DFT results

Task: estimate the r2SCAN result for Cd<sub>2</sub>PaVO<sub>6</sub> (space group R3, #146).
Answer: T<sub>CW</sub> 7.6 K

Q: What does r2SCAN+U+rVV10 give for Na<sub>2</sub>Mn<sub>2</sub>Cl<sub>7</sub> (space group C2/m, #12)?
A: The T<sub>CW</sub> is 775 K.

Q: What does r2SCAN+U give for KNiFeF<sub>6</sub> (space group P312, #149)?
A: The T<sub>CW</sub> is -6.2 K.

Q: What does r2SCAN give for YTi2In4 (space group I4/mmm) (remark: With all its spins parallel, the crystal lies 16 meV per spin above this order in r2SCAN, which is far more than in the model. So its spins don't follow the model, and none of these values can be relied on)?
A: The T<sub>CW</sub> is 289 K.

Q: What does r2SCAN+rVV10 give for MnSeS (space group R3m)?
A: The T<sub>CW</sub> is 78 K.

Task: estimate the r2SCAN+U result for CrTa2O5N (space group Cm).
Answer: T<sub>CW</sub> -17 K

Q: What does r2SCAN+U+rVV10 give for Na6TiI8 (space group R-3m)?
A: The T<sub>CW</sub> is -0.86 K.

Q: What does r2SCAN give for Cl2 Cs2 F4 Rh1 (space group No. 139)?
A: The T<sub>CW</sub> is -0.37 K.

Task: estimate the r2SCAN result for MnMo<sub>2</sub>S<sub>4</sub> (space group C2/m, #12).
Answer: T<sub>CW</sub> -293 K

Q: What does r2SCAN give for Ti<sub>3</sub>FeRh<sub>2</sub>Al<sub>3</sub> (space group P-62m, #189)?
A: The T<sub>CW</sub> is 160 K.

Q: What does r2SCAN give for Na4AgTeO6 (space group C2/c)?
A: The T<sub>CW</sub> is 2.1 K.

Q: What does r2SCAN+U give for RbBa2V2F11 (space group I4/mmm)?
A: The T<sub>CW</sub> is -51 K.

Q: What does r2SCAN+U give for SrCoF<sub>6</sub> (space group R-3, #148)?
A: The T<sub>CW</sub> is -0.71 K.

Q: What does r2SCAN+U give for Sr2TiMoO6 (space group P21/c)?
A: The T<sub>CW</sub> is -64 K.

Task: estimate the r2SCAN+U result for F6 Rh1 Ti1 (space group No. 2).
Answer: T<sub>CW</sub> -17 K

Q: What does r2SCAN+U give for CuMg<sub>3</sub>O<sub>4</sub> (space group Cmmm, #65)?
A: The T<sub>CW</sub> is -16 K.

Q: What does r2SCAN+U give for LiCrGeO4 (space group Imma)?
A: The T<sub>CW</sub> is -77 K.

Task: estimate the r2SCAN result for Cs2 F6 Ru1 (space group No. 139).
Answer: T<sub>CW</sub> -1.3 K

Q: What does r2SCAN+U give for Li<sub>2</sub>CdCoF<sub>6</sub> (space group R3, #146)?
A: The T<sub>CW</sub> is -0.43 K.

Q: What does r2SCAN+U give for Sr2Mn(PO4)(P2O7) (space group P21/c)?
A: The T<sub>CW</sub> is 7.9 K.

Q: What does r2SCAN+U+rVV10 give for C<sub>8</sub>H<sub>16</sub>Mn<sub>3</sub>N<sub>6</sub>O<sub>16</sub> (space group P-1, #2)?
A: The T<sub>CW</sub> is -6.7 K.